Simulation summary

formula, symmetry, case, method, remark, result, observed
cubic PtRh5Se8, F-43m, -, r²SCAN, -, mean net atomic charge of Pt from Bader analysis -0.07 e; mean net atomic charge of Rh from Bader analysis 0.27 e; mean net atomic charge of Se from Bader analysis -0.16 e, -
triclinic cesium ditungstate (Cs2W2O7), P-1, -, HSE06, -, calculated band gap 6.1 eV, -
monoclinic Pr2NiZrO6, P21/c, -, HSE06, 4f moments left out, size of the largest magnetic moment inside any nickel atomic sphere 1.72 μ_B, -
monoclinic cupric fluoride, -, -, r2SCAN+U, -, compression modulus 92 GPa, -
monoclinic Ca8SnGe2, C2/m, -, r²SCAN, -, volume per atom 32 Å3/atom, -
rhombohedral Mg13O12(O2), R-3, -, r²SCAN, -, compression modulus 160 GPa, -
monoclinic Ni2Pt4Cu3, C2/m, -, r²SCAN, -, magnetization M 0.3 μ_B/atom, -
Ta4GaC2P, P-6m2, -, r²SCAN, -, phonon-induced electrical resistivity parallel to the basal plane at 300 K 15.76 μΩ cm; c-axis electron-phonon resistivity at 300 K 59.27 μΩ cm; λ 0.454; mean free path le of conduction electrons at 300 K 7.108 nm, -
cubic molybdenum trifluoride (MoF3), Pm-3m, -, r2SCAN+U, -, shear modulus μ 37.2 GPa; E-modulus 99.6 GPa; Poisson's ratio 0.34; crystal density 3.66 g/cm3; inverse volume compressibility 102 GPa; universal anisotropy factor AU 13, "MoF3 (hexagonal, R-3c): density = 4.64 g/cm³ (298 K)"
orthorhombic ZrBi, Cmcm, -, "r2SCAN, with independent particles", -, optical constant k of the film at 365 nm 2.57; refractive index n of the film at 365 nm 3.18, -
trigonal RbKZn2P2, P-3m1, -, GGA-PBEsol, doubtful, average electronic part of the relative permittivity 8.040; isotropically averaged refractive index n(λ → ∞) 2.836, -
monoclinic FeRuO4, P21/c, at 300 K, r2SCAN+U, -, median mean free path (MFP) of heat-conducting phonons 58 nm; median group speed of heat-conducting phonon modes 4.0 km s⁻¹; median relaxation time τ of the heat carriers 13 ps, -
gamma-silver(I) iodide, -, -, r2SCAN+D3, -, heat of formation -0.3 eV atom⁻¹, formation enthalpy = -14.91 kcal/mol (zinc blende (γ))
orthorhombic Ti5Pd9P7, Amm2, -, r²SCAN, -, heat of formation -0.9 eV atom⁻¹, -
Mg3IrAl3Si2, P-62m, -, r²SCAN, "metallic, and in good metals electrons carry most of the heat", Pugh's ductility index (B/G) 2.37; longitudinal sound velocity 5.82 km s⁻¹; shear wave velocity 3.02 km s⁻¹; mean acoustic wave velocity 3.38 km s⁻¹; ΘD 391 K; minimum lattice thermal conductivity κ_min 1.0 W/mK, -
CoPtS4, C2/m, -, r2SCAN+rVV10, -, unscreened Drude plasma energy 3.38 eV; smallest eigenvalue of the unscreened plasma frequency tensor 2.51 eV; lowest volume plasmon energy Ep 22.54 eV; solar absorptance of an opaque sample 53 %; daylight transmittance of a 10 nm film 26 %; bandwidth of hyperbolic dispersion 0.00 eV, -
monoclinic Ta3Pd3Te14, P21/m, -, r2SCAN+rVV10, -, magnetization M 0.0 μ_B/atom, -
monoclinic AgMnSbO4F2, P21/c, -, r2SCAN+U+rVV10, -, volume per atom 11 Å3/atom, -
monoclinic Ce4Ni6Al23, C2/m, -, r²SCAN, -, calculated band gap 0.0 eV, -
rhombohedral Rh3InSn, R-3m, partner: GaN(10-10), r2SCAN+rVV10 with HSE06's edges, -, electron Schottky barrier in contact with GaN(10−10) from r2SCAN+rVV10 using HSE06 band edges 1.77 eV; p-type Schottky barrier height on GaN(10−10) (r2SCAN+rVV10 with HSE06 band edges) 1.47 eV, -
EuAg2SiS4, I222, -, HSE06, -, calculated band gap 1.6 eV, -
monoclinic Ti2Pt2SnSi, Pm, -, r²SCAN, -, energy above the hull (EAH) 27 meV/atom; cohesive energy Ec 5.75 eV atom⁻¹; crystal density 9.58 g/cm3; formation energy per atom including spin-orbit coupling -0.974 eV atom⁻¹, -
orthorhombic Y2PtAu3, Pmm2, -, r²SCAN, -, calculated band gap 0.0 eV, -
jarosite (KFe3(SO4)2(OH)6), -, -, r2SCAN+U, -, heat of formation -1.6 eV atom⁻¹, -